crystal, symmetry, functional, remark, formation energy per atom [eV per atom]
CaAlIn, No. 139, rMS-RPBEl, -, -0.26
Li8ZrSnO8, No. 38, DFT-PBEsol, -, -2.20
LaMg3Co8, R3m, DFT-r2SCAN, -, 0.06
LaAu2InO4, P-3m1, DFT-r2SCAN, -, -1.66
NbSi2C3, No. 119, AM05, -, 0.11
Ni2TiS4, No. 8, DFT-r2SCAN, -, -0.90
Rb2ZnPd3F12, No. 12, DFT-r2SCAN, -, -2.02
Rb2PtI2Br4, No. 139, r2SCAN+rVV10, -, -1.09
LaTa3O9, No. 62, DFT (LDA), doubtful: it includes the strain energy of another functional's geometry, -3.44
Rb2AgPbBr5, No. 36, r2SCAN+rVV10, -, -1.35
AgGaGeSe4, I-4, r2SCAN+rVV10, -, -0.44
PtCu6Au3, P21/m, DFT-r2SCAN, -, -0.07